First-principles data

* tetragonal SnHfO4 [I-4m2, #119]: r²SCAN (remark: signs depend on the cell's orientation) lattice contribution to the linear electro-optic coefficient r51 2.22 pm/V, lattice contribution to the linear electro-optic coefficient r13 1.29 pm/V
* Mn3Sn2 [Pnma], +5.4% shear strain between [100] and [010]: GGA-PBEsol magnetic moment per atom 1.3 μB per atom